We ran PBEsol on Ti5Ni3 (space group P4/mmm) and found that its conventional cell volume is 111.2 Å³ and its number of atoms in the cell is 8.